Simulation summary

Crystal, Functional, Remark, Electron barrier [eV], Hole barrier [eV]
CuAl₂ contact to SiGe (100), r2SCAN with HSE06 band edges, this method failed its lab check, 0.72, 0.31
1L-WSi₂N₄ on an Ag (110) electrode, r2SCAN+rVV10 with HSE06 band edges, "this method failed a lab check: a barrier's change between two contacts, against spectra", 0.525, 2.169
Pt₃Sn contact to N-terminated diamond (100), r2SCAN with HSE06 band edges, this method failed its lab check, 3.26, 2.03
TiZn₂ contact to InGaAs₂ (001), r2SCAN with HSE06 band edges, this method failed its lab check, -0.21, 0.73
Ni (110) on a LiAlGe (110) substrate, r2SCAN+rVV10 with HSE06 band edges, this method failed a lab check: a barrier's change between two metals on one substrate, 0.307, 0.0175
hexagonal Co (0001) on a B₂O₃ (01-11) substrate, r2SCAN+rVV10 with HSE06 band edges, this method failed a lab check: a barrier's change between two metals on one substrate, 3.29, 5.22
MoC (11-20) on a La₄Ti₃O₁₂ (0001) substrate, r2SCAN+rVV10 with HSE06 band edges, this method failed a lab check: a barrier's change between two metals on one substrate, 0.51, 3.98
NiGe contact to CdS (10-10), r2SCAN with HSE06 band edges, this method failed a lab check: a barrier's change between two contacts on one III–V crystal; this method failed a lab check: a barrier's change between two nitrides or other such compounds on Si or Ge, 0.38, 1.79